DFT results

ZrO2 (Pca21), In on Zr's site by r2SCAN with HSE06 band edges (remark: further charges may be stable) => zero-phonon transition energy for electron capture by the q = 0 defect 4.70 eV, Franck–Condon relaxation energy on electron trapping by the 0 charge state 1.07 eV, average phonon energy for electron capture in charge state 0 53 meV, lower bound on the electron–phonon coupling strength (Huang–Rhys S) for electron capture at defect charge 0 20.2, classical ΔEb for nonradiative electron capture at charge 0 3.08 eV, PL peak position for radiative electron capture by the 0 charge state 3.63 eV
orthorhombic calcium metaplumbate by r2SCAN (remark: has imaginary modes) => optical permittivity ε_opt 5.42, optical index n 2.33, optical anisotropy Δn 0.045, sub-bandgap reflectance 0.159, αel 9.73 Å³ per formula unit, highest infrared-active longitudinal optical mode frequency 623 cm⁻¹
rutile molybdenum dioxide by r2SCAN+U => average self-force constant of Mo 396 N/m, average self-force constant of O 192 N/m
zinc azide (C2, no. 5) by r2SCAN => stiffness matrix element C11 38.5 GPa, stiffness matrix element C12 18.4 GPa, stiffness matrix element C13 5.7 GPa, stiffness matrix element C22 32.8 GPa, stiffness matrix element C23 11.8 GPa, stiffness matrix element C33 41.3 GPa